We ran GFN1-xTB (tight binding) on HfTi$_4$N$_5$ in Immm and found that its cell volume is 186.7 Å³, its number of formula units Z is 2 and its volume per atom is 9.333 Å³. When BaCaBiH in P-6m2 is calculated with B1WC, the cell volume (Z = 1) is 113.1 Å³ and the volume per atom is 28.27 Å³. We ran MACE-MPA-0 (machine-learned potential) on Li$_2$NbO$_3$ in Immm and found that its cell volume (12 atoms) is 113.7 Å³. When Al$_8$As$_3$PSb$_4$ in I-4m2 is calculated with DFT (PBEsol), the cell volume is 820.3 Å³, the number of formula units Z is 2 and the volume per atom is 25.63 Å³. When Y$_2$AlSe in Cmcm is calculated with r2SCAN meta-GGA, the cell volume (16 atoms) is 394.2 Å³. When SrAu$_{11}$Ga in C2/m is calculated with r2SCAN meta-GGA, the cell volume is 498.4 Å³ and the number of atoms in the cell is 26. We ran r2SCAN meta-GGA on Zr$_3$Mn$_3$GaSn$_4$ in P6$_3$/mmc and found that its cell volume (22 atoms) is 428.3 Å³. We ran r2SCAN meta-GGA on EuNi4Cu in Cmmm and found that its cell volume is 166.8 Å³, its number of atoms in the cell is 12 and its volume per atom is 13.90 Å³. When NiPdAg$_2$O$_4$ in P2/m is calculated with Hartree-Fock, the cell volume (Z = 1) is 104.5 Å³ and the volume per atom is 13.06 Å³. When Zn$_2$STe in P-4m2 is calculated with SCAN, the cell volume is 93.90 Å³, the number of atoms in the cell is 4 and the volume per atom is 23.48 Å³. When scheelite-type barium molybdate in I4$_1$/a is calculated with r2SCAN meta-GGA, the cell volume is 402.2 Å³ and the number of formula units Z is 4. We ran DFT (PBE) on Zr$_2$HfS$_6$ in P-3m1 and found that its cell volume (Z = 1) is 182.9 Å³.